r²SCAN+SOC predicts that Pd9Cu2Au (P4/mmm) has a gold orbital moment m_orb for S ∥ c of 0.007 μ_B and an orbital magnetic moment of gold with spins along the a axis of 0.004 μ_B.

r²SCAN+SOC gives TlSnVI6 (P312) a vanadium orbital moment m_orb for S ∥ c of -0.041 μ_B and a μ_orb of V (spins ∥ [1 −1 0]) of -0.033 μ_B.

r²SCAN+SOC predicts that Zr2Co2Zn intermetallic (P4/mbm, #127) has a zirconium orbital moment m_orb for S ∥ c of -0.004 μ_B, a cobalt orbital moment m_orb for S ∥ c of 0.049 μ_B and a μ_orb of Co (spins ∥ [1 −1 0]) of 0.055 μ_B.

r²SCAN+SOC predicts that Hf6Co7Ga16 intermetallic (Fm-3m, #225) has an orbital magnetic moment of hafnium with spins along the a axis of -0.006 μ_B.

r²SCAN+SOC predicts that Co3MnN4 (cobalt manganese nitride) (I-42m, #121) has a manganese orbital moment m_orb for S ∥ c of -0.009 μ_B and an orbital magnetic moment of manganese with spins along the a axis of -0.003 μ_B.

r²SCAN+SOC gives Ta3Mo2Fe intermetallic (P4/mmm, #123) an iron orbital moment m_orb for S ∥ c of 0.081 μ_B and an orbital magnetic moment of iron with spins along the a axis of 0.073 μ_B.

r²SCAN+SOC predicts that CoRh4Al5 (P4/mmm) has a cobalt orbital moment m_orb for S ∥ c of 0.020 μ_B.

r²SCAN+SOC predicts that Ta2Fe3Ir (P63/mmc) has an iron orbital moment m_orb for S ∥ c of 0.083 μ_B and an orbital magnetic moment of iron with spins along the a axis of 0.111 μ_B.

r²SCAN+SOC predicts that B2 ZrCo (Pm-3m) has an orbital magnetic moment of zirconium with spins along the a axis of -0.008 μ_B and an orbital magnetic moment of cobalt with spins along the a axis of 0.049 μ_B.

r²SCAN+SOC gives FeNbTe2 (Pmna) an orbital moment μ_L of Fe for b-axis magnetisation of 0.065 μ_B and an orbital magnetic moment of iron with spins along the a axis of 0.079 μ_B.

r²SCAN+SOC gives NiPd4Zn3 (P4/mmm) a nickel orbital moment m_orb for S ∥ c of 0.079 μ_B and an orbital magnetic moment of nickel with spins along the a axis of 0.066 μ_B.

r²SCAN+SOC gives Fe5Pd6Cu intermetallic (Immm, #71) an orbital magnetic moment of copper with spins along the a axis of 0.003 μ_B and an orbital moment μ_L of Cu for b-axis magnetisation of 0.005 μ_B.

r²SCAN+SOC gives MgZr2Co2 intermetallic (Immm, #71) an orbital moment μ_L of Zr for b-axis magnetisation of -0.003 μ_B and an orbital moment μ_L of Co for b-axis magnetisation of 0.044 μ_B.

r²SCAN+SOC gives MnNiZn intermetallic (Imm2, #44) an orbital magnetic moment of nickel with spins along the a axis of 0.030 μ_B and an orbital moment μ_L of Ni for b-axis magnetisation of 0.036 μ_B.

r²SCAN+SOC predicts that VFeB (vanadium iron boride) (Cmcm, #63) has a vanadium orbital moment m_orb for S ∥ c of -0.015 μ_B and an orbital magnetic moment of vanadium with spins along the a axis of -0.015 μ_B.

r²SCAN+SOC gives MnIr2 (Pnma) a manganese orbital moment m_orb for S ∥ c of 0.073 μ_B and an orbital moment μ_L of Mn for b-axis magnetisation of 0.072 μ_B.

r²SCAN+SOC gives ScFe2Ge2 (scandium iron germanide) (Pbcm, #57) a scandium orbital moment m_orb for S ∥ c of 0.000 μ_B and an orbital magnetic moment of scandium with spins along the a axis of -0.005 μ_B.

r²SCAN+SOC predicts that CuCrRhSe4 (copper chromium rhodium selenide) (Imma, #74) has a copper orbital moment m_orb for S ∥ c of 0.008 μ_B, a rhodium orbital moment m_orb for S ∥ c of 0.002 μ_B, an orbital moment μ_L of Cu for b-axis magnetisation of 0.009 μ_B and an orbital moment μ_L of Rh for b-axis magnetisation of 0.012 μ_B.

r²SCAN+SOC gives MnTaMoO6 (manganese tantalum molybdenum oxide) (P4_2nm, #102) a manganese orbital moment m_orb for S ∥ c of -0.006 μ_B, a molybdenum orbital moment m_orb for S ∥ c of -0.045 μ_B, an orbital magnetic moment of manganese with spins along the a axis of -0.003 μ_B and an orbital magnetic moment of molybdenum with spins along the a axis of -0.043 μ_B.

r²SCAN+SOC gives Co2NiCuN (cobalt nickel copper nitride) (P4/mmm, #123) an orbital magnetic moment of copper with spins along the a axis of 0.004 μ_B and an orbital magnetic moment of nitrogen with spins along the a axis of 0.002 μ_B.

r²SCAN+SOC predicts that VNi5Rh2 (Pbam) has a vanadium orbital moment m_orb for S ∥ c of -0.004 μ_B and an orbital magnetic moment of vanadium with spins along the a axis of -0.005 μ_B.

r²SCAN+SOC gives CuCoCr4S8 (F-43m) an orbital magnetic moment of copper with spins along the a axis of 0.015 μ_B, an orbital magnetic moment of cobalt with spins along the a axis of 0.096 μ_B and an orbital magnetic moment of chromium with spins along the a axis of -0.020 μ_B.

r²SCAN+SOC gives NiPdPtZn intermetallic (I-4m2, #119) a nickel orbital moment m_orb for S ∥ c of 0.067 μ_B and an orbital magnetic moment of platinum with spins along the a axis of 0.065 μ_B.

r²SCAN+SOC gives ZrCoRhGa intermetallic (F-43m, #216) a cobalt orbital moment m_orb for S ∥ c of 0.045 μ_B, an orbital magnetic moment of cobalt with spins along the a axis of 0.045 μ_B and an orbital magnetic moment of rhodium with spins along the a axis of 0.005 μ_B.

r²SCAN+SOC predicts that Hf4FeRu3 (Pmmm) has an orbital moment μ_L of Fe for b-axis magnetisation of 0.006 μ_B and an iron orbital moment m_orb for S ∥ c of 0.010 μ_B.

r²SCAN+SOC gives MoMnIrGe (molybdenum manganese iridium germanide) (F-43m, #216) an orbital magnetic moment of molybdenum with spins along the a axis of 0.037 μ_B, an orbital magnetic moment of manganese with spins along the a axis of 0.046 μ_B and an orbital magnetic moment of iridium with spins along the a axis of -0.023 μ_B.

r²SCAN+SOC gives Sc2Fe3Ga intermetallic (R-3m, #166) a scandium orbital moment m_orb for S ∥ c of -0.003 μ_B and an orbital magnetic moment of scandium with spins along the a axis of -0.001 μ_B.

r²SCAN+SOC predicts that ThMn12-type Co12Y has an yttrium orbital moment m_orb for S ∥ c of -0.010 μ_B.

r²SCAN+SOC gives MnFeCo2Ga4 intermetallic (C2/m, #12) an orbital moment μ_L of Fe for b-axis magnetisation of 0.065 μ_B, an orbital moment μ_L of Co for b-axis magnetisation of 0.075 μ_B, an iron orbital moment m_orb for the [−0.01 0 1] spin direction of 0.062 μ_B and a cobalt orbital moment m_orb for the [−0.01 0 1] spin direction of 0.074 μ_B.

r²SCAN+SOC gives ScMnCoSi2 (scandium manganese cobalt silicide) (I-4m2, #119) an orbital magnetic moment of cobalt with spins along the a axis of 0.036 μ_B.

r²SCAN+SOC predicts that Fe2Ni2Pd3 intermetallic (C2/m, #12) has an orbital moment μ_L of Ni for b-axis magnetisation of 0.056 μ_B.

r²SCAN+SOC predicts that Cu2Cr3TiS8 (copper chromium titanium sulfide) (R-3m, #166) has a copper orbital moment m_orb for S ∥ c of 0.009 μ_B and an orbital magnetic moment of copper with spins along the a axis of 0.012 μ_B.